Computed values

At the DFT-r2SCAN level, HfAsSe [Immm] shows an energy above hull of 9 meV/atom, a cohesive energy of 5.11 eV/atom, a states at Fermi level of 0.14 per eV per atom, an unenhanced Sommerfeld coefficient of 0.96 mJ/(mol K²), a density of 9.12 g/cm³ and a formation energy with spin-orbit coupling of -1.188 eV/atom. At the DFT-r2SCAN level, TiV4S8 [P63/mmc, hexagonal] shows an energy above hull of 76 meV/atom, a cohesive energy of 4.84 eV/atom, a states at Fermi level of 0.26 per eV per atom, an unenhanced Sommerfeld coefficient of 8.1 mJ/(mol K²) and a density of 3.90 g/cm³. According to PBEsol+DMFT, Co3Ni3Pt2 [Pmmm] (1 + 1 superlattice) has an electronic heat capacity coefficient γ of 164.64 mJ/(mol K²). According to DFT-r2SCAN, Ta2Be [I4/mcm, tetragonal] has an energy above hull of 0.0 meV/atom, a cohesive energy of 6.76 eV/atom, a states at Fermi level of 0.58 per eV per atom, an unenhanced Sommerfeld coefficient of 4.11 mJ/(mol K²), a density of 13.92 g/cm³ and a formation energy with spin-orbit coupling of -0.192 eV/atom. At the DFT-PBEsol level, Ti4N [Pm-3m, cubic] shows a lowest optical phonon at the zone centre (negative if imaginary) of 194.3 cm⁻¹, a mean linear thermal expansion coefficient at 300 K of 5.693 10⁻⁶/K, a mean Grüneisen parameter at 300 K of 1.132, a heat capacity at constant pressure at 300 K of 108.50 J/(mol K) and an entropy at 298.15 K of 118.45 J/(mol K). According to DFT-r2SCAN, Mg2MnCr3S8 [R-3m] has an isochoric heat capacity (50 K) of 46 J/(mol K), an isochoric heat capacity (100 K) of 150 J/(mol K), an isochoric heat capacity (200 K) of 267 J/(mol K), an isochoric heat capacity (298 K) of 308 J/(mol K), an isochoric heat capacity (600 K) of 339 J/(mol K) and an isochoric heat capacity (1000 K) of 346 J/(mol K). At the r2SCAN+rVV10 level, La2Ga2Te [R-3m, rhombohedral] shows an energy above hull of 0.0 meV/atom, a cohesive energy of 4.69 eV/atom, a states at Fermi level of 0.26 per eV per atom, an unenhanced Sommerfeld coefficient of 3.10 mJ/(mol K²), a density of 6.54 g/cm³ and a formation energy with spin-orbit coupling of -1.282 eV/atom. At the r2SCAN+rVV10 level, CaMg2SbAs [P3m1] shows an isochoric heat capacity (50 K) of 34.0 J/(mol K), an isochoric heat capacity (100 K) of 76.5 J/(mol K), an isochoric heat capacity (200 K) of 108.0 J/(mol K), an isochoric heat capacity (298 K) of 116.5 J/(mol K), an isochoric heat capacity (600 K) of 122.5 J/(mol K) and an isochoric heat capacity (1000 K) of 124.0 J/(mol K). At the DFT-r2SCAN level, Ni3Pd4 [C2/m] shows an energy above hull of 50 meV/atom, a cohesive energy of 4.30 eV/atom, a states at Fermi level of 1.01 per eV per atom, an unenhanced Sommerfeld coefficient of 16.59 mJ/(mol K²) and a density of 10.73 g/cm³. At the r2SCAN+U level, Ba2SrCu3O6 [P4/mmm, tetragonal] shows an energy above hull of 52 meV/atom, a states at Fermi level of 0.39 per eV per atom, an unenhanced Sommerfeld coefficient of 11.2 mJ/(mol K²) and a density of 5.82 g/cm³. At the DFT-r2SCAN level, MgGe2 [R-3m, rhombohedral] shows an energy above hull of 127 meV/atom, a cohesive energy of 3.20 eV/atom, a states at Fermi level of 0.25 per eV per atom, an unenhanced Sommerfeld coefficient of 1.77 mJ/(mol K²) and a density of 4.53 g/cm³. According to DFT-r2SCAN, ScPd8Bi2 [Immm, orthorhombic] has an energy above hull of 31 meV/atom, a cohesive energy of 4.21 eV/atom, a states at Fermi level of 0.33 per eV per atom, an unenhanced Sommerfeld coefficient of 8.6 mJ/(mol K²), a density of 11.24 g/cm³ and a formation energy with spin-orbit coupling of -0.418 eV/atom.